Computed values

Calculations on the 193Ir Mössbauer spectrum of CrRh6Ir in P4/mmm with DFT (r2SCAN) yield a chemical isomer shift of Ir relative to iridium metal of 0.77 mm/s.